{"formula": "monoclinic Zn3PBrI2", "sg": "Pm, #6", "xc": "HISS+SOC", "calculated bandgap [eV]": 3.25}